DFT results

Within GGA-PBEsol, PdRuSb (F-43m) is found to have an E_form of -0.02 eV atom⁻¹.

Within r2SCAN meta-GGA, AgInMg2 (P4/mmm) is found to have an E_form of -0.16 eV atom⁻¹.

Within r2SCAN meta-GGA, NSb3Zr5 (P63/mcm) is found to have an E_form of -1.05 eV atom⁻¹.

Within r2SCAN meta-GGA, Ni9GaGe2 (P-3m1) is found to have an E_form of -0.26 eV atom⁻¹.

Within r²SCAN+rVV10, AlSe2Tl (I4/mcm) is found to have an E_form of -0.88 eV atom⁻¹.

Al2CV3 (P4132) was studied in r2SCAN meta-GGA, where its E_form equals -0.47 eV atom⁻¹.

Al4PdSi (P4/mmm) was studied in GGA-PBEsol, where its E_form equals -0.31 eV atom⁻¹.

Within r²SCAN+rVV10, Sb2ScZr (I41/amd) is found to have an E_form of -0.93 eV atom⁻¹.

α-beryllia was studied in vdW-DF3-opt2, where its E_form equals -2.96 eV atom⁻¹. In the lab, it shows a formation enthalpy of -611 kJ/mol, or -3.17 eV/atom (298 K).

Co2Sc3Si3 (Cmcm) was studied in r2SCAN meta-GGA, where its E_form equals -0.80 eV atom⁻¹.

Au2NiSn2 (I41/amd) was studied in r2SCAN meta-GGA, where its E_form equals -0.05 eV atom⁻¹.

Within r²SCAN+SOC, As3Ga3In2Sb2 (R3m) is found to have an E_form of -0.29 eV atom⁻¹.

CdGaSbSe (R3m) was studied in r²SCAN+rVV10, where its E_form equals -0.45 eV atom⁻¹.

GeIr2SiSr (I4mm) was studied in DFT-LDA (remark: doubtful: it includes the strain energy of another functional's geometry), where its E_form equals -0.81 eV atom⁻¹.

ruthenium monoboride (P-6m2) was studied in AM05, where its E_form equals -0.37 eV atom⁻¹.

Within r²SCAN+U+rVV10, In2GaTiBr6 (P-1) is found to have an E_form of -0.94 eV atom⁻¹.

Within r²SCAN+U, barium manganese carbonate (R-3) is found to have an E_form of -2.18 eV atom⁻¹.

Al5As6In (C2) was studied in GGA-PBEsol, where its E_form equals -0.39 eV atom⁻¹.

Within r²SCAN+D3(BJ)+SOC, Au2La (Imma) (remark: doubtful: it includes the strain energy of another functional's geometry) is found to have an E_form of -0.88 eV atom⁻¹.

Within r²SCAN+rVV10, Fe(C4H4N8)(SCN)2·2H2O (P-1) is found to have an E_form of -0.05 eV atom⁻¹.

Within r²SCAN+rVV10, CoMn3Sb5 (P63/mmc) is found to have an E_form of -0.14 eV atom⁻¹.

AcBa2I2LaO4 (Amm2) was studied in MACE-MPA-0 (machine-learned potential), where its E_form equals -2.94 eV atom⁻¹.

GaTi2Zn (P4/mmm) was studied in GGA-PBEsol, where its E_form equals -0.40 eV atom⁻¹.

Within r²SCAN+rVV10, MgNi2SbO6 (R3) is found to have an E_form of -1.72 eV atom⁻¹.

CdTe4Zn3 (I-42m) was studied in r²SCAN+rVV10, where its E_form equals -0.52 eV atom⁻¹.

Ti4MoGe3 (I4/mcm) was studied in r2SCAN meta-GGA, where its E_form equals -0.66 eV atom⁻¹.

Within HSE06 hybrid DFT, CuHg2BS4 (I-4) is found to have an E_form of -0.33 eV atom⁻¹.

Within r2SCAN meta-GGA, O3Rb2Se (P321) is found to have an E_form of -1.58 eV atom⁻¹. In experiments on O3Rb2Se (phase not stated), the formation enthalpy is -973.17 kJ/mol (powder, 298.15 K, solution calorimetry).

Au5Sn3Sr2 (Ibam) was studied in r2SCAN meta-GGA, where its E_form equals -0.57 eV atom⁻¹.

La4Au3Li (Pmm2) was studied in vdW-DF-cx (remark: doubtful: it includes the strain energy of another functional's geometry), where its E_form equals -0.51 eV atom⁻¹.

Within r2SCAN meta-GGA, InTaF6 (Fm-3m) is found to have an E_form of -3.10 eV atom⁻¹.

BGaO4Pb (Pnma) was studied in r2SCAN meta-GGA, where its E_form equals -2.09 eV atom⁻¹.